{"formula": "NiBi3 with Fe substituted for 1 of the 8 Ni atoms", "xc": "DFT (r2SCAN)", "excess volume relative to the pure elements [%]": -8.86, "formation energy [eV/atom]": 0.0510, "energy above the convex hull of competing phases [eV/atom]": 0.0674}
{"formula": "solid AuZn", "xc": "DFT (r2SCAN)", "excess volume relative to the pure elements [%]": -2.38, "formation energy [kJ/mol]": -42.6, "energy above the convex hull of competing phases [kJ/mol]": -9.2, "E-modulus [GPa]": 70.1, "bulk modulus of elasticity [GPa]": 136, "polycrystalline shear modulus [GPa]": 25}
{"formula": "Ni3Sn2 alloyed with Co at 2 of 12 Ni positions and Pb at 2 of 8 Sn positions", "xc": "DFT (r2SCAN)", "remark": "it fails the test of stability", "excess volume relative to the pure elements [%]": -14.21, "formation energy [eV/atom]": -0.1101, "energy above the convex hull of competing phases [eV/atom]": 0.0892}
{"formula": "NiSb2 with Bi on 3 of 16 Sb sites", "xc": "DFT (r2SCAN)", "excess volume relative to the pure elements [%]": -14.2, "formation energy [eV/atom]": -0.150, "energy above the convex hull of competing phases [eV/atom]": 0.035}
{"formula": "PtAl with Zn substituted for 1 of the 12 Al atoms", "xc": "DFT (r2SCAN)", "excess volume relative to the pure elements [%]": -6.54, "formation energy [eV/atom]": -1.06, "energy above the convex hull of competing phases [eV/atom]": 0.011}
{"formula": "AgAl alloyed with Ni at 1 of 10 Ag positions and Zn at 1 of 10 Al positions", "xc": "DFT (r2SCAN)", "remark": "it fails the test of stability", "excess volume relative to the pure elements [%]": -0.451, "formation energy [eV/atom]": -0.0120, "energy above the convex hull of competing phases [eV/atom]": 0.089}
{"formula": "AuSn2 with Co substituted for 4 of the 8 Au atoms", "xc": "DFT (r2SCAN)", "remark": "it fails the test of stability", "excess volume relative to the pure elements [%]": -4.29, "formation energy [eV/atom]": -0.0568, "energy above the convex hull of competing phases [eV/atom]": 0.0330}
{"formula": "Pd8Al21 with Au on 8 of 16 Pd sites and Bi on 4 of 42 Al sites", "xc": "DFT (r2SCAN)", "remark": "it fails the test of stability", "excess volume relative to the pure elements [%]": -2.00, "formation energy [eV/atom]": -0.314, "energy above the convex hull of competing phases [eV/atom]": 0.17}